First-principles data

| compound | symmetry | functional | plasma frequency [eV] | r.m.s. Fermi speed [×10⁵ m/s] | resistivity–mean free path product (ρλ) [×10⁻¹⁶ Ω m²] | minimum unscreened plasma frequency [eV] | maximum plasma frequency [eV] | ρ_0λ along the best axis [×10⁻¹⁶ Ω m²] |
|---|---|---|---|---|---|---|---|---|
| tetragonal BaMg2NiIn | #123 | r²SCAN | 2.65 | 4.52 | 35.1 | 2.62 | 2.66 | 33.0 |
| TiW5 | Cmmm | r²SCAN | 5.85 | 6.82 | 10.6 | 5.35 | 6.17 | 9.51 |